DFT results

With DFT (r2SCAN), we obtain for tetragonal BaPt2Au4 (space group I4/mmm, no. 139) an interband imaginary permittivity ε″ at 0.5 eV of 24, an interband imaginary permittivity ε″ at 0.75 eV of 34, an interband imaginary permittivity ε″ at 1 eV of 36, an interband imaginary permittivity ε″ at 1.25 eV of 31, an interband imaginary permittivity ε″ at 1.5 eV of 25 and an interband imaginary permittivity ε″ at 2 eV of 17. Calculations on tetragonal MnCo3 (space group I4/mmm, no. 139) with DFT (r2SCAN) yield an interband imaginary permittivity ε″ at 0.5 eV of 31, an interband imaginary permittivity ε″ at 0.75 eV of 41, an interband imaginary permittivity ε″ at 1 eV of 33, an interband imaginary permittivity ε″ at 1.25 eV of 29, an interband imaginary permittivity ε″ at 1.5 eV of 28 and an interband imaginary permittivity ε″ at 2 eV of 19. Calculations on orthorhombic La3Rh4Sn4 (space group Immm, no. 71) with DFT (r2SCAN) yield an interband imaginary permittivity ε″ at 3 eV of 15 and an interband imaginary permittivity ε″ at 5 eV of 8.7. Calculations on Ca2Pt2Si (space group Fdd2) with DFT (r2SCAN) yield an interband imaginary permittivity ε″ at 0.5 eV of 63, an interband imaginary permittivity ε″ at 0.75 eV of 56, an interband imaginary permittivity ε″ at 1 eV of 30, an interband imaginary permittivity ε″ at 1.25 eV of 22, an interband imaginary permittivity ε″ at 1.5 eV of 17 and an interband imaginary permittivity ε″ at 2 eV of 12. Calculations on cubic HfSn (space group P213, no. 198) with DFT (r2SCAN) yield an interband imaginary permittivity ε″ at 0.5 eV of 76, an interband imaginary permittivity ε″ at 0.75 eV of 56, an interband imaginary permittivity ε″ at 1 eV of 34, an interband imaginary permittivity ε″ at 1.25 eV of 23, an interband imaginary permittivity ε″ at 1.5 eV of 17 and an interband imaginary permittivity ε″ at 2 eV of 15. Calculations on tetragonal Mg5CuAg4 (space group P4/mmm, no. 123) with DFT (r2SCAN) yield an interband imaginary permittivity ε″ at 0.5 eV of 18, an interband imaginary permittivity ε″ at 0.75 eV of 22, an interband imaginary permittivity ε″ at 1 eV of 8.5, an interband imaginary permittivity ε″ at 1.25 eV of 8.2, an interband imaginary permittivity ε″ at 1.5 eV of 10 and an interband imaginary permittivity ε″ at 2 eV of 20. Calculations on monoclinic Sr3InO (space group C2/m, no. 12) with r2SCAN+rVV10 yield an interband imaginary permittivity ε″ at 0.5 eV of 39, an interband imaginary permittivity ε″ at 0.75 eV of 35, an interband imaginary permittivity ε″ at 1 eV of 21, an interband imaginary permittivity ε″ at 1.25 eV of 13, an interband imaginary permittivity ε″ at 1.5 eV of 8.4 and an interband imaginary permittivity ε″ at 2 eV of 5.7. With DFT (r2SCAN), we obtain for orthorhombic SrCaPtAu (space group Amm2, no. 38) an interband imaginary permittivity ε″ at 3 eV of 10 and an interband imaginary permittivity ε″ at 5 eV of 4.7. With DFT (r2SCAN), we obtain for tetragonal MgGa6 (space group P4/mmm, no. 123) an interband imaginary permittivity ε″ at 3 eV of 9.0 and an interband imaginary permittivity ε″ at 5 eV of 2.1. Calculations on Y2Co3Si (space group P63/mmc) with DFT (r2SCAN) yield an interband imaginary permittivity ε″ at 0.5 eV of 41, an interband imaginary permittivity ε″ at 0.75 eV of 38, an interband imaginary permittivity ε″ at 1 eV of 35, an interband imaginary permittivity ε″ at 1.25 eV of 34, an interband imaginary permittivity ε″ at 1.5 eV of 31 and an interband imaginary permittivity ε″ at 2 eV of 25. Calculations on BaLa3Au4 (space group Pm) with DFT (r2SCAN) yield an interband imaginary permittivity ε″ at 3 eV of 6.3 and an interband imaginary permittivity ε″ at 5 eV of 6.8. Calculations on tetragonal Mg4Pd15Sn (space group P4/mmm, no. 123) with DFT (r2SCAN) yield an interband imaginary permittivity ε″ at 3 eV of 10 and an interband imaginary permittivity ε″ at 5 eV of 4.9. Calculations on orthorhombic YMg3Pd2 (space group Immm, no. 71) with DFT (r2SCAN) yield an interband imaginary permittivity ε″ at 3 eV of 6.6 and an interband imaginary permittivity ε″ at 5 eV of 4.8. With DFT (r2SCAN), we obtain for orthorhombic YPd2Ga3 (space group Cmcm, no. 63) an interband imaginary permittivity ε″ at 0.5 eV of 57, an interband imaginary permittivity ε″ at 0.75 eV of 44, an interband imaginary permittivity ε″ at 1 eV of 32, an interband imaginary permittivity ε″ at 1.25 eV of 27, an interband imaginary permittivity ε″ at 1.5 eV of 22 and an interband imaginary permittivity ε″ at 2 eV of 16. With DFT (r2SCAN), we obtain for cubic MnRh (space group Pm-3m, no. 221) an interband imaginary permittivity ε″ at 0.5 eV of 87, an interband imaginary permittivity ε″ at 0.75 eV of 51, an interband imaginary permittivity ε″ at 1 eV of 44, an interband imaginary permittivity ε″ at 1.25 eV of 31, an interband imaginary permittivity ε″ at 1.5 eV of 29 and an interband imaginary permittivity ε″ at 2 eV of 26. With DFT (r2SCAN), we obtain for tetragonal ScZrPd2 (space group P4/mmm, no. 123) an interband imaginary permittivity ε″ at 3 eV of 5.7 and an interband imaginary permittivity ε″ at 5 eV of 13. Calculations on Ta3W (space group Immm) with DFT (r2SCAN) yield an interband imaginary permittivity ε″ at 0.5 eV of 47, an interband imaginary permittivity ε″ at 0.75 eV of 47, an interband imaginary permittivity ε″ at 1 eV of 43, an interband imaginary permittivity ε″ at 1.25 eV of 23, an interband imaginary permittivity ε″ at 1.5 eV of 14 and an interband imaginary permittivity ε″ at 2 eV of 15. Calculations on orthorhombic Ca3Ag2Ge3 (space group Cmcm, no. 63) with DFT (r2SCAN) yield an interband imaginary permittivity ε″ at 3 eV of 12 and an interband imaginary permittivity ε″ at 5 eV of 6.0. Calculations on ScRuCuAl (space group Pmmm) with DFT (r2SCAN) yield an interband imaginary permittivity ε″ at 3 eV of 13 and an interband imaginary permittivity ε″ at 5 eV of 9.4. With DFT (r2SCAN), we obtain for tetragonal PrRu4B4 (space group I41/acd, no. 142) an interband imaginary permittivity ε″ at 0.5 eV of 40, an interband imaginary permittivity ε″ at 0.75 eV of 25, an interband imaginary permittivity ε″ at 1 eV of 28, an interband imaginary permittivity ε″ at 1.25 eV of 35, an interband imaginary permittivity ε″ at 1.5 eV of 33 and an interband imaginary permittivity ε″ at 2 eV of 29. Calculations on rhombohedral Y8CuSe4S3 (space group R-3m, no. 166) with DFT (r2SCAN) yield an interband imaginary permittivity ε″ at 0.5 eV of 43, an interband imaginary permittivity ε″ at 0.75 eV of 40, an interband imaginary permittivity ε″ at 1 eV of 27, an interband imaginary permittivity ε″ at 1.25 eV of 16, an interband imaginary permittivity ε″ at 1.5 eV of 10 and an interband imaginary permittivity ε″ at 2 eV of 6.0. Calculations on hexagonal Ca2CuAuP2 (space group P-6m2, no. 187) with DFT (r2SCAN) yield an interband imaginary permittivity ε″ at 3 eV of 17 and an interband imaginary permittivity ε″ at 5 eV of 7.3. With DFT (r2SCAN), we obtain for hexagonal SrPtSn (space group P-62m, no. 189) an interband imaginary permittivity ε″ at 0.5 eV of 47, an interband imaginary permittivity ε″ at 0.75 eV of 22, an interband imaginary permittivity ε″ at 1 eV of 26, an interband imaginary permittivity ε″ at 1.25 eV of 22, an interband imaginary permittivity ε″ at 1.5 eV of 17 and an interband imaginary permittivity ε″ at 2 eV of 18. Calculations on Zr5SbAs2 (space group I4/mcm) with DFT (r2SCAN) yield an interband imaginary permittivity ε″ at 3 eV of 11 and an interband imaginary permittivity ε″ at 5 eV of 12. With DFT (r2SCAN), we obtain for orthorhombic La3Ni2In7 (space group Cmmm, no. 65) an interband imaginary permittivity ε″ at 3 eV of 10 and an interband imaginary permittivity ε″ at 5 eV of 8.4. Calculations on monoclinic Mg8Zn2In (space group C2/m, no. 12) with DFT (r2SCAN) yield an interband imaginary permittivity ε″ at 3 eV of 5.4 and an interband imaginary permittivity ε″ at 5 eV of 1.0. Calculations on monoclinic Zr2RhAs (space group P21/m, no. 11) with DFT (r2SCAN) yield an interband imaginary permittivity ε″ at 0.5 eV of 67, an interband imaginary permittivity ε″ at 0.75 eV of 34, an interband imaginary permittivity ε″ at 1 eV of 28, an interband imaginary permittivity ε″ at 1.25 eV of 24, an interband imaginary permittivity ε″ at 1.5 eV of 19 and an interband imaginary permittivity ε″ at 2 eV of 17. Calculations on hexagonal YSc3 (space group P63/mmc, no. 194) with DFT (r2SCAN) yield an interband imaginary permittivity ε″ at 3 eV of 9.1 and an interband imaginary permittivity ε″ at 5 eV of 4.7. Calculations on orthorhombic Pd3In2P (space group Cmcm, no. 63) with DFT (r2SCAN) yield an interband imaginary permittivity ε″ at 3 eV of 11 and an interband imaginary permittivity ε″ at 5 eV of 7.2. Calculations on MgZn2-type TbTc2 with DFT (r2SCAN) yield an interband imaginary permittivity ε″ at 0.5 eV of 111, an interband imaginary permittivity ε″ at 0.75 eV of 91, an interband imaginary permittivity ε″ at 1 eV of 66, an interband imaginary permittivity ε″ at 1.25 eV of 51, an interband imaginary permittivity ε″ at 1.5 eV of 42 and an interband imaginary permittivity ε″ at 2 eV of 30. With DFT (r2SCAN), we obtain for orthorhombic La2RhPtIn4 (space group Amm2, no. 38) an interband imaginary permittivity ε″ at 0.5 eV of 67, an interband imaginary permittivity ε″ at 0.75 eV of 30, an interband imaginary permittivity ε″ at 1 eV of 20, an interband imaginary permittivity ε″ at 1.25 eV of 22, an interband imaginary permittivity ε″ at 1.5 eV of 22 and an interband imaginary permittivity ε″ at 2 eV of 23. With DFT (r2SCAN), we obtain for Y3Mg3AuZn2 (space group P-62m) an interband imaginary permittivity ε″ at 0.5 eV of 64, an interband imaginary permittivity ε″ at 0.75 eV of 40, an interband imaginary permittivity ε″ at 1 eV of 29, an interband imaginary permittivity ε″ at 1.25 eV of 25, an interband imaginary permittivity ε″ at 1.5 eV of 26 and an interband imaginary permittivity ε″ at 2 eV of 19.